Calculated properties

Pd2V(100) (Immm), film 12.1 angstroms in thickness by r2SCAN => E_vac − E_F 4.31 eV
Ir2YSi(11-24) (P6_3/mmc) by r²SCAN+rVV10 => E_vac − E_F 4.19 eV